crystal & space group & theory & result \\
\hline
HfFeF₆ & P1̄ & r2SCAN+U & E_above_hull 15 meV atom⁻¹; density 4.75 g/cm^3; formation energy with SOC -3.493 eV per atom \\
Al₂Au₇Mg & I4/mmm & r2SCAN & average net Bader charge per Mg atom 1.65 e; average net Bader charge per Au atom -0.83 e; average net Bader charge per Al atom 2.08 e \\